| Compound | Space group | Functional | Absorption cross section per particle volume (C_abs/V) for a small sphere immersed in water, 400 to 700 nm [μm²/μm³] | Absorption cross section per particle volume (C_abs/V) for a small sphere immersed in water, 700 to 1350 nm [μm²/μm³] |
|---|---|---|---|---|
| Sc4MgRhIr2 | R-3m | r²SCAN | 19 | 4.5 |